| Compound | Symmetry | System | Functional | Remark | Longitudinal sound speed in the polycrystalline material [km s⁻¹] | Polycrystalline shear wave velocity [km s⁻¹] | Debye temperature ΘD from the average sound velocity [K] |
|---|---|---|---|---|---|---|---|
| Sn2Si3Ge3 | Cm | - | DFT-PBEsol | - | 5.210 | 3.064 | 349.6 |
| cubic ZnTa2N4 | Fd-3m, no. 227 | - | DFT-PBEsol | - | 6.264 | 3.519 | 512.6 |
| cubic CoMn7 | Fm-3m, no. 225 | - | PET-OMat-S (machine-learned potential) | - | 5.418 | 3.240 | 477.9 |
| cubic TaRhCoZn | F-43m, no. 216 | - | DFT-r2SCAN | doubtful: the cell is unstable against strain in DFT | 5.024 | 2.468 | 342.6 |
| cubic TaHfW2 | Fm-3m, no. 225 | on the lattice of TaNbW2 | PET-MAD-S 1.6 (machine-learned potential) | - | 3.933 | 1.772 | 231.8 |
| cubic Lu6In2N | Fm-3m, no. 225 | - | PET-OMat-S (machine-learned potential) | - | 3.537 | 2.093 | 240.9 |
| Cu7Sn | Fm-3m | - | SevenNet-0 (machine-learned potential) | - | 4.176 | 1.837 | 261.0 |
| orthorhombic B4P3As | Amm2, no. 38 | - | GFN1-xTB (tight binding) | - | 9.719 | 6.109 | 868.5 |
| ZrHfTiO | Immm | - | DFT-PBEsol | - | 5.438 | 3.094 | 409.4 |
| orthorhombic ZrNbSi | Ima2, no. 46 | - | DFT-PBEsol | - | 6.792 | 4.043 | 515.3 |
| orthorhombic GeC3 | Imm2, no. 44 | - | DFT-PBEsol | - | 10.46 | 6.673 | 1066 |
| cubic Hf2Co6C | Fm-3m, no. 225 | - | PET-OMat-S (machine-learned potential) | - | 5.484 | 3.003 | 440.1 |